DFT results

When ordered Ge0.75Si0.25 (No. 115) (at 6 GPa) is calculated with PBEsol, the lowest optical-branch frequency at the BZ center (negative for an imaginary mode) is 65.12 cm^-1.